First-principles data

## ZrCoNiSi₂ in I-4m2, tetragonal, +2% uniaxial strain parallel to [001]
PBEsol+DMFT results
electronic specific heat coefficient Cel/T: 17.380 mJ/(mol K²)

## Ca3Y2Sb4 in P41212
PET-MAD, harmonic, at constant volume, on a structure that the potential relaxed and DFT didn't results
MLIP harmonic CV(298 K): 216.9 J/(mol K)